First-principles data

DFT (r2SCAN) predicts that Li4Pa3PuS8 (space group R-3m) has a nearest-neighbour Li–S distance of 2.68 Å, a nearest-neighbour Pa–S distance of 2.77 Å and a nearest-neighbour Pu–S distance of 2.81 Å.

DFT (r2SCAN) gives Zr2V3Ru (space group R-3m) a nearest-neighbour V–Ru distance of 2.56 Å and a nearest-neighbour Zr–V distance of 2.99 Å.

DFT (r2SCAN) predicts that ZrZnIn (space group Cmmm) has a nearest-neighbour Zr–Zn distance of 2.90 Å and a nearest-neighbour Zn–In distance of 2.99 Å.

r²SCAN+rVV10 predicts that CsRbTl2Br4 (space group P2/m) has a nearest-neighbour Tl–Br distance of 3.31 Å, a nearest-neighbour Rb–Br distance of 3.45 Å and a nearest-neighbour Cs–Br distance of 3.51 Å.

DFT (r2SCAN) predicts that Y3Rh2Ga3 (space group Cmcm) has a nearest-neighbour Rh–Ga distance of 2.47 Å and a nearest-neighbour Y–Ga distance of 3.00 Å.

DFT (r2SCAN) predicts that CaPdAg4 (space group F-43m) has a smallest silver–silver separation d_min of 2.72 Å, a nearest-neighbour Ca–Ag distance of 3.20 Å and a nearest-neighbour Pd–Ag distance of 3.20 Å.

DFT (r2SCAN) gives Zr4PS5 (space group C2/m) a nearest-neighbour Zr–S distance of 2.55 Å and a nearest-neighbour Zr–P distance of 2.57 Å.

DFT (r2SCAN) predicts that Sc5Sb2Te2 (space group Cmce) has a nearest-neighbour Sc–Sb distance of 2.90 Å and a nearest-neighbour Sc–Te distance of 2.91 Å.

r²SCAN+rVV10 predicts that ThTeSeI2 (space group C2/m) has a nearest-neighbour Te–Se distance of 2.54 Å, a nearest-neighbour Th–Se distance of 2.97 Å and a nearest-neighbour Th–I distance of 3.16 Å.

DFT (r2SCAN) gives Pd6PtAg5 (space group Immm) a nearest-neighbour Pd–Pt distance of 2.77 Å, a smallest silver–silver separation d_min of 2.80 Å and a nearest-neighbour Pd–Ag distance of 2.80 Å.

r²SCAN+rVV10 predicts that LiSrAcS3 (space group P21/m) has a nearest-neighbour Li–S distance of 2.36 Å, a nearest-neighbour Ac–S distance of 2.94 Å and a nearest-neighbour Sr–S distance of 3.07 Å.

DFT (r2SCAN) predicts that PbTiSiO5 (space group C2/c) has a nearest-neighbour Si–O distance of 1.64 Å, a nearest-neighbour Ti–O distance of 1.88 Å and a nearest-neighbour Pb–O distance of 2.38 Å.